DFT results

calcium silver tantalum oxide (Ca2Ag3TaO6) (C2/m), electron carriers
functional: r2SCAN + spin-orbit coupling
S at carrier concentration 1e+18 cm⁻³ and T = 900 K: -593 μV K⁻¹
S at carrier concentration 1e+19 cm⁻³ and T = 900 K: -396 μV K⁻¹
S at carrier concentration 1e+20 cm⁻³ and T = 900 K: -208 μV K⁻¹
S at carrier concentration 1e+21 cm⁻³ and T = 900 K: -84 μV K⁻¹

Ti3Pd4Sb4 (I-42m), electrons
functional: r2SCAN + spin-orbit coupling
remark: The undoped crystal's own electrons and holes change the coefficient by 10 μV/K or more up to 10¹⁸ per cm³ at 600 K and up to 10²⁰ at 900 K, and the second set's often at heavier doping and lower temperature too. Those values, of which some even have their sign reversed, hang on the gap, and on giving electrons and holes the same relaxation time
S at carrier concentration 1e+18 cm⁻³ and T = 900 K: 64 μV K⁻¹
S at carrier concentration 1e+19 cm⁻³ and T = 900 K: -188 μV K⁻¹
S at carrier concentration 1e+20 cm⁻³ and T = 900 K: -386 μV K⁻¹
S at carrier concentration 1e+21 cm⁻³ and T = 900 K: -208 μV K⁻¹

AgVF6 (C2/m), electrons
functional: HSE06 + spin-orbit coupling
remark: The electrons are so heavy that they may hop rather than move in bands, which the calculation assumes
S at carrier concentration 1e+18 cm⁻³ and T = 900 K: -875 μV K⁻¹
S at carrier concentration 1e+19 cm⁻³ and T = 900 K: -677 μV K⁻¹
S at carrier concentration 1e+20 cm⁻³ and T = 900 K: -478 μV K⁻¹
S at carrier concentration 1e+21 cm⁻³ and T = 900 K: -280 μV K⁻¹

CsNa2Be6(BO3)5 (C2), electron carriers
functional: r2SCAN + spin-orbit coupling
S at carrier concentration 1e+18 cm⁻³ and T = 900 K: -563 μV K⁻¹
S at carrier concentration 1e+19 cm⁻³ and T = 900 K: -366 μV K⁻¹
S at carrier concentration 1e+20 cm⁻³ and T = 900 K: -178 μV K⁻¹

barium lanthanum gold sulfide (BaLaAuS3) (Cmcm), electron carriers
functional: HSE06 + spin-orbit coupling
S at carrier concentration 1e+18 cm⁻³ and T = 900 K: -651 μV K⁻¹
S at carrier concentration 1e+19 cm⁻³ and T = 900 K: -454 μV K⁻¹
S at carrier concentration 1e+20 cm⁻³ and T = 900 K: -261 μV K⁻¹
S at carrier concentration 1e+21 cm⁻³ and T = 900 K: -96 μV K⁻¹

sodium calcium tantalum oxide (Na3Ca2TaO6) (Fddd), hole carriers
functional: r2SCAN + spin-orbit coupling
S at carrier concentration 1e+18 cm⁻³ and T = 900 K: 866 μV K⁻¹
S at carrier concentration 1e+19 cm⁻³ and T = 900 K: 668 μV K⁻¹
S at carrier concentration 1e+20 cm⁻³ and T = 900 K: 470 μV K⁻¹
S at carrier concentration 1e+21 cm⁻³ and T = 900 K: 272 μV K⁻¹

silver tantalum fluoride (AgTaF6) (R-3), electron carriers
functional: r2SCAN + spin-orbit coupling
remark: The electrons are so heavy that they may hop rather than move in bands, which the calculation assumes
S at carrier concentration 1e+18 cm⁻³ and T = 900 K: -848 μV K⁻¹
S at carrier concentration 1e+19 cm⁻³ and T = 900 K: -649 μV K⁻¹
S at carrier concentration 1e+20 cm⁻³ and T = 900 K: -451 μV K⁻¹
S at carrier concentration 1e+21 cm⁻³ and T = 900 K: -251 μV K⁻¹

zinc oxide (ZnO) (P63mc), hole carriers
functional: r2SCAN + spin-orbit coupling
remark: The undoped crystal's own electrons and holes change the coefficient by 10 μV/K or more up to 10¹⁸ per cm³ at 900 K, and the second set's often at heavier doping and lower temperature too. Those values hang on the gap, and on giving electrons and holes the same relaxation time. r2SCAN usually makes a gap too narrow. HSE06 gives these bands a gap of 2.45 eV
S at carrier concentration 1e+18 cm⁻³ and T = 900 K: 752 μV K⁻¹
S at carrier concentration 1e+19 cm⁻³ and T = 900 K: 602 μV K⁻¹
S at carrier concentration 1e+20 cm⁻³ and T = 900 K: 405 μV K⁻¹
S at carrier concentration 1e+21 cm⁻³ and T = 900 K: 214 μV K⁻¹

melilite-type Sr2MgGe2O7, hole carriers
functional: r2SCAN + spin-orbit coupling
remark: The holes are so heavy that they may hop rather than move in bands, which the calculation assumes
S at carrier concentration 1e+18 cm⁻³ and T = 900 K: 898 μV K⁻¹
S at carrier concentration 1e+19 cm⁻³ and T = 900 K: 700 μV K⁻¹
S at carrier concentration 1e+20 cm⁻³ and T = 900 K: 502 μV K⁻¹
S at carrier concentration 1e+21 cm⁻³ and T = 900 K: 302 μV K⁻¹

wurtzite-derived Zn3MoN4, electron carriers
functional: HSE06 + spin-orbit coupling
S at carrier concentration 1e+18 cm⁻³ and T = 900 K: -809 μV K⁻¹
S at carrier concentration 1e+19 cm⁻³ and T = 900 K: -611 μV K⁻¹
S at carrier concentration 1e+20 cm⁻³ and T = 900 K: -412 μV K⁻¹
S at carrier concentration 1e+21 cm⁻³ and T = 900 K: -216 μV K⁻¹

lithium rhodium silicide (LiRh2Si2) (P4/mbm), hole carriers
functional: HSE06 + spin-orbit coupling
S at carrier concentration 1e+18 cm⁻³ and T = 900 K: 3 μV K⁻¹
S at carrier concentration 1e+19 cm⁻³ and T = 900 K: 3 μV K⁻¹
S at carrier concentration 1e+20 cm⁻³ and T = 900 K: 3 μV K⁻¹
S at carrier concentration 1e+21 cm⁻³ and T = 900 K: 5 μV K⁻¹

calcium zirconium tin oxide (Ca2ZrSnO6) (R3), electron carriers
functional: HSE06 + spin-orbit coupling
S at carrier concentration 1e+18 cm⁻³ and T = 900 K: -708 μV K⁻¹
S at carrier concentration 1e+19 cm⁻³ and T = 900 K: -510 μV K⁻¹
S at carrier concentration 1e+20 cm⁻³ and T = 900 K: -314 μV K⁻¹
S at carrier concentration 1e+21 cm⁻³ and T = 900 K: -135 μV K⁻¹